Calculations on Pd3Ta2 (space group Fmmm) with r2SCAN yield a density of states within about 0.4 eV of the Fermi level of 0.653 states/eV per atom.

Calculations on Ag3Sn (space group P-6m2) with r2SCAN yield a resistivity times mean free path along worst axis of 11.7 ×10⁻¹⁶ Ω m².

Calculations on GeV7 (space group Pm-3) with r2SCAN yield a superconducting gap of 0.99 meV, a gap spread of 26 %, a London penetration depth of 91 nm, a coherence length of 25 nm, a Sommerfeld coefficient with phonon enhancement of 33 mJ/(K² mol of formula units) and a states of both spins at Fermi level of 1.05 per eV per atom.

With r2SCAN, we obtain for NiPb3Tb5 (space group P63/mcm) a formation energy of -0.7 eV per atom.

Calculations on ZnV2O(PO4)2 (space group Pnma) with r2SCAN+U yield a magnetisation of 0.29 T.

With HSE06, we obtain for FrIn(SeO4)2 (space group P-3) a calculated least direct gap of 5.13 eV, a calculated band gap with spin-orbit coupling of 4.90 eV and a calculated least direct gap with spin-orbit coupling of 5.08 eV.

With PBEsol, we obtain for CuMo6Pt (space group Pm-3) a Poisson's ratio (Hill average) of 0.320, a longitudinal speed of sound in a polycrystal of 6.014 km/s, a transverse speed of sound in a polycrystal of 3.098 km/s and an elastic Debye temperature of 420.6 K.

With HSE06, we obtain for MgHg3S2Se2 (space group R3m) a calculated band gap of 0.5 eV.

Calculations on Ca(BF4)F (space group C2/c) with r2SCAN with spin–orbit coupling yield a valence spin splitting of 0.00 meV, a valence spin splitting coefficient α of 0.00 eV Å, a conduction spin splitting of 0.00 meV and a conduction spin splitting coefficient α of 0.00 eV Å.

Calculations on the β-(Al0.125Ga0.875)2O3–β-Al0.25In0.25Ga1.5O3 heterointerface, (−201) orientation, at the in-plane lattice constant of β-Al0.25In0.25Ga1.5O3 with a dielectric-dependent hybrid with spin–orbit coupling yield an electron barrier from the first layer into the second of -0.009 eV, a calculated first layer's gap of 5.054 eV and a calculated second layer's gap of 4.949 eV.

Calculations on the (001) surface of Sc2FeZnC (space group P4/mmm) (ending in Sc2C over FeZn and, on the other side, ending in FeZn over Sc2C) with r2SCAN yield a mean surface energy of 1.94 J/m² and a mean tensile surface stress averaged over directions of 1.5 N/m.

With r2SCAN+rVV10, we obtain for rhombohedral GeTe(11-20) covered by hexagonal Na3As(10-10), coincidence cell 2 a work of separation of 0.508 J/m², a shortest distance across of 2.33 Å and an interface dipole of -1.69 eV.

Calculations on AgAuF7 (space group Pnma) with HSE06 yield an electronic permittivity of 3.11, a refractive index of 1.76, a birefringence of 0.298, a reflectance below the gap of 0.076 and an electronic polarisability of 13.7 Å³ per formula unit.

Calculations on Br8Li2NpPu (space group P-1) with r2SCAN+rVV10 yield a site moments (Np) of 3.73 μB and a site moments (Pu) of 4.80 μB.

Calculations on La2O7SbSc (space group Imma) with r2SCAN yield a highest phonon frequency of 740 cm-1, a mean phonon frequency of 331 cm-1, a Debye temperature of the mean phonon frequency of 634 K, a widest phonon gap of 19 cm-1, a zero point energy of 61.5 meV/atom and an isochoric specific heat at 298 K of 0.390 J/(g K).

With HSE06 with spin–orbit coupling, we obtain for mobile electrons in Bi3Sr2 (space group Pnna) a Seebeck coefficient at 300 K (doping 1e+18 per cm³) of -6 μV/K, a Seebeck coefficient at 300 K (doping 1e+19 per cm³) of -6 μV/K, a Seebeck coefficient at 300 K (doping 1e+20 per cm³) of -6 μV/K and a Seebeck coefficient at 300 K (doping 1e+21 per cm³) of -5 μV/K.